First-principles data

r2SCAN run on HfNb2Ge in Cmcm (remark: metallic, and in good metals electrons carry most of the heat) finished: bulk over shear modulus = 2.53, longitudinal sound speed = 4.98 km/s, transverse sound speed = 2.53 km/s, mean sound speed = 2.84 km/s, Debye temperature = 321 K, minimum lattice thermal conductivity = 0.81 W/(m K)
HSE06 run on AgZnGaSe3 (silver zinc gallium selenide) in No. 8 finished: theoretical least direct gap = 1.18 eV, theoretical band gap with spin-orbit coupling = 1.14 eV